With PET-MAD, harmonic, on a structure that the potential relaxed and DFT didn't, we obtain for Cu3 Ga1 O6 in C2/m an upper edge divided by lower edge of the lowest-frequency gap in the phonon spectrum computed with a machine-learning force field (1 without a gap) of 1.02, a zero-point energy from a machine-learned potential of 70.5 meV per atom and a S_vib (298 K, MLIP) of 179 J/(mol K).

Calculations on Ba3 Bi1 Br2 in Immm with a learned potential, harmonic, on a structure that the potential relaxed and DFT didn't yield an upper edge divided by lower edge of the lowest-frequency gap in the phonon spectrum computed with a machine-learning force field (1 without a gap) of 1, a zero-point energy from a machine-learned potential of 14.7 meV per atom and a S_vib (298 K, MLIP) of 306.0 J/(mol K).